{"compound": "Cs4SnO4", "space_group": "P21/c", "method": "r2SCAN and r2SCAN+rVV10", "static permittivity": 10}
{"compound": "Cr2GeTe3", "space_group": "P21/m", "method": "r2SCAN+rVV10", "remark": "the magnetic order is undecided", "net moment [μB/atom]": 0.4}
{"compound": "Al2SiSe", "space_group": "I-42d, No. 122", "method": "GGA-PBEsol", "remark": "without LO-TO splitting", "top optical phonon [cm-1]": 466}
{"compound": "CsTlSe", "space_group": "P4/nmm, No. 129", "method": "r2SCAN+rVV10", "electron density of states mass [m_e]": 0.85, "effective density of conduction states at 300 K [per cm³]": 2e+19, "distance to the next conduction band [eV]": 0.00, "hole mass [m_e]": 1.5, "hole density of states mass [m_e]": 3.4, "effective density of valence states at 300 K [per cm³]": 1.6e+20}
{"compound": "Ba3Mg2Ag4", "space_group": "C2/m, No. 12", "method": "r²SCAN", "colour CIELAB (L*)": 85, "colour CIELAB (a*)": -2, "colour CIELAB (b*)": 10, "colour CIELAB (C*)": 10}
{"compound": "Ni3Sn2Sb", "space_group": "P4/mmm, No. 123", "method": "PBEsol+DMFT", "largest lasting moment of a d shell in the paramagnet [μB]": 0.033, "largest instantaneous moment of a d shell [μB]": 0.937, "mass enhancement of the quasiparticles": 1.201}
{"compound": "WGe", "space_group": "P213, No. 198", "method": "r²SCAN", "lowest optical phonon at the zone centre (negative if imaginary) [cm⁻¹]": 82.41}
{"compound": "SrY2Ge2", "space_group": "P4/mbm", "method": "r²SCAN", "unscreened plasma energy of free electrons [eV]": 1.77, "least unscreened plasma energy over polarisations [eV]": 1.71, "lowest plasmon [eV]": 13.60, "sunlight absorbed by an opaque piece [%]": 54, "daylight through a 10 nm film [%]": 29, "width of hyperbolic range [eV]": 0.00}